DFT results

r2SCAN+rVV10 predicts that P4/nmm SnO(001) on Pcca BiGaO3(001) has a separation work of 0.510 J m⁻², a minimum distance across the interface d_min of 2.64 angstrom and an interface dipole potential of -0.257 eV.

r2SCAN+rVV10 predicts that P6222 NbGe2(0001)/P3121 Te(10-10) (remark: this method failed a lab check: work of separation) has a separation work of 1.21 J m⁻².

r2SCAN+rVV10 gives F-43m ZnSe(110)/Pn-3m Ag2O(110), lattice match 2 a separation work of 0.944 J m⁻², a minimum distance across the interface d_min of 1.92 angstrom and an interface dipole potential of 0.312 eV.

r2SCAN+rVV10 predicts that R-3c Al2O3(0001)/R-3c IrF3(0001) has a separation work of 2.67 J m⁻², a minimum distance across the interface d_min of 1.84 angstrom and an interface dipole potential of -0.96 eV.

r2SCAN+rVV10 gives P63/mmc GaSe(0001)/P63/mmc MoSe2(0001) a separation work of 0.254 J m⁻², a minimum distance across the interface d_min of 3.65 angstrom and an interface dipole potential of -0.0305 eV.

r2SCAN+rVV10 gives R-3m MgAl2Se4(0001)/R-3m Bi2Te2Se(0001) a separation work of 0.21 J m⁻², a minimum distance across the interface d_min of 3.75 angstrom and an interface dipole potential of -0.09 eV.

r2SCAN+rVV10 predicts that Fm-3m Co(100)/Pnma SrRuO3(010) has a separation work of 3.45 J m⁻², a minimum distance across the interface d_min of 1.90 angstrom and a contact potential difference Φ(Co) − Φ(SrRuO3) of -0.30 eV.

r2SCAN+rVV10 predicts that Sc(0001) on a Ru-terminated RuSi(111) (caesium chloride structure) substrate (remark: this method failed its lab check) has an ideal work of separation (W_sep) of 4.52 J m⁻², a work of adhesion W_ad (at most 2γ_metal) of 3.00 J m⁻² and an angle of contact of 0 degrees.

r2SCAN+rVV10 gives Pnma GeS(001)/F-43m CdS(110) a separation work of 0.29 J m⁻², a minimum distance across the interface d_min of 2.60 angstrom and an interface dipole potential of -0.08 eV.

r2SCAN+rVV10 gives P42/mnm MgF2(100)/Fm-3m CaS(100) a separation work of 0.373 J m⁻², a minimum distance across the interface d_min of 2.28 angstrom and an interface dipole potential of 0.567 eV.

r2SCAN+rVV10 gives I4/m Ga2Te5(101)/Pm-3m SrTiO3(110) a separation work of 0.78 J m⁻², a minimum distance across the interface d_min of 1.88 angstrom and an interface dipole potential of 0.84 eV.

r2SCAN+rVV10 predicts that Pnma Cr3C2(100) on Pm-3m Sr3SnO(100) has a separation work of 1.96 J m⁻², a minimum distance across the interface d_min of 2.61 angstrom and a contact potential difference Φ(Cr3C2) − Φ(Sr3SnO) of 0.708 eV.